## Sc4RuPd3 in P4/mmm
DFT (PBEsol) results
density of electronic states g(E) within roughly 0.2 eV on either side of the Fermi level: 0.539 states/eV per atom
G_H: 43.59 GPa
Young's modulus E in the Hill approximation: 117.8 GPa
elastic tensor component C11: 194.4 GPa
elastic tensor component C12: 92.40 GPa
elastic tensor component C13: 116.2 GPa

## Sc5SiS4 in I4/m, interstitial S
r2SCAN meta-GGA results
remark: with the framework broken
E_bind (single S interstitial): -1.89 eV

## La₃PuRb₃S₈ in R-3m
r²SCAN+rVV10 results
density of states effective mass for electrons: 8.6 m_e
effective density of states in the conduction band at 300 K: 6.3e+20 cm^-3
E(next same-spin CB) − E(lowest CB): 0.10 eV
energy of the opposite-spin conduction band minimum above the CBM: 1.12 eV
m_h*: 2.1 m_e
hole DOS mass m_dh: 2.0 m_e

## Pd₄Sb₃Sr₂Y in P-4m2, 121Sb Mössbauer spectrum
r2SCAN meta-GGA results
average Mössbauer isomer shift (IS) referenced to InSb: 1.55 mm/s

## As₄Cu₆Mg₂Na₄S₁₃ (211) in I-42m
r2SCAN meta-GGA results
remark: may be polar
surface energy γ: 0.40 J/m2

## AsFeHgO in P4/nmm
r2SCAN meta-GGA results
absolute value of the spin moment μ_S at the Fe site (SOC included): 3.54 μ_B

## Al₈CN₄S₂Si in Amm2
DFT-LDA results
calculated energy gap: 0.00 eV

## NiPt₃Si₄ in P2₁/m
r2SCAN meta-GGA results
root-mean-square displacement of Ni along one axis at 298 K: 0.078 angstrom
root-mean-square displacement of Pt along one axis at 298 K: 0.068 angstrom
root-mean-square displacement of Si along one axis at 298 K: 0.073 angstrom